First-principles data

Calculations on Na2PtCuSn2 (Cccm) with r²SCAN yield a net magnetic moment of 0.00 μB per formula unit. Calculations on MgGeP2 (Pna21) with r²SCAN yield a total spin moment per formula unit of 0.00 μB.